Calculations on ScAsO$_4$ [Cmmm] with r²SCAN yield a magnetic moment of 0.00 μB/formula unit.

Calculations on Ba$_2$YFeO$_5$ [P2$_1$/c] with r2SCAN+U yield a magnetic moment of 0.00 μB/formula unit.

Calculations on Er3Ga5O12 [Ia-3d] with HSE06+D3 (remark: 4f moments left out) yield a magnetic moment of 0.00 μB/formula unit.

With GGA-PBE, we obtain for Li3CoH6 [P21/c] a magnetic moment of 0.00 μB/formula unit.

With vdW-DF2, we obtain for CaMgVI$_6$ [P312] (remark: another spin order may be lower) a magnetic moment of 3.00 μB/formula unit.

With r²SCAN, we obtain for BaNi2P4 [Cccm] a magnetic moment of 0.00 μB/formula unit.

Calculations on Sb$_2$SiSe$_5$ [P2$_1$/m] with r2SCAN+rVV10 yield a magnetic moment of 0.00 μB/formula unit.

With HSE, we obtain for post-perovskite CaTiO$_3$ [Cmcm] a magnetic moment of 0.00 μB/formula unit.